Pu2Pt2Pb (space group P4/mbm, No. 127) / DFT-PBEsol / bulk elastic modulus 112 GPa
La2BiNF (space group I-4m2) / DFT (r2SCAN) / bulk elastic modulus 60 GPa
VMnGa5 (space group P4/mbm, No. 127) / DFT (r2SCAN) / bulk elastic modulus 88 GPa
Cd5Se4Te (space group I-4, No. 82) / PET-OMat-S (machine-learned potential) / bulk elastic modulus 42 GPa
AgCoF3 (space group C2/m) / r2SCAN+U / bulk elastic modulus 70 GPa
Co4Fe2AlGa (space group P4/mmm, No. 123), superlattice with a 1 + 1 repeat / DFT (LDA) / bulk elastic modulus 231 GPa
H-phase Ti2AlC / HSE06+D3 / bulk elastic modulus 168 GPa; vs observed: bulk modulus = 144 GPa (MAX phase)
Zn3STe2 (space group P6_3mc, No. 186) / PET-OMAD-S (machine-learned potential) / bulk elastic modulus 55 GPa
Tl2MnCl4 (space group I4/mmm, No. 139) / r2SCAN+rVV10 / bulk elastic modulus 31 GPa
La2NiGeO6 (space group P21/c) / r2SCAN+U / bulk elastic modulus 168 GPa
KDyS2 (space group R-3m) / r2SCAN+rVV10 / bulk elastic modulus 50 GPa
V12PtSi3 (space group Pmmm, No. 47) / DFT (r2SCAN) / bulk elastic modulus 215 GPa